Calculated properties

Crystal & Symmetry & Method & Remark & Result \\
\hline
tetragonal Ag1 Cd1 Cu2 & P4/mmm & PBEsol & doubtful & unit cell volume (Z = 1) 58.90 Å³ \\
orthorhombic LiOH·H$_{2}$O & Ama2 & r²SCAN+rVV10 & - & unit cell volume (Z = 4) 177.8 Å³ \\
monoclinic C1 Si10 Sn1 & Pm & MACE-MPA-0 (machine-learned potential) & - & unit cell volume 235.2 Å³; number of atoms in the cell 12 \\
tetragonal Ba3 Fe4 O11 Pb2 & I4/mmm & r²SCAN & - & unit cell volume 614.4 Å³; number of formula units Z 2 \\
tetragonal Ba1 O6 Sr1 Ta2 & P4/mmm & r²SCAN & - & unit cell volume 133.9 Å³; number of formula units Z 1; volume per atom 13.39 Å³ \\
orthorhombic Cl6 S1 Tl2 & Immm & HSE06 & - & unit cell volume (Z = 2) 495.2 Å³ \\
hexagonal Ni3 Pr4 Th3 & P6$_{3}$mc & r²SCAN & - & unit cell volume 535.2 Å³; number of formula units Z 2 \\
wurtzite ZnS & P63mc & PBE & - & unit cell volume (4 atoms) 80.71 Å³; volume per atom 20.18 Å³ \\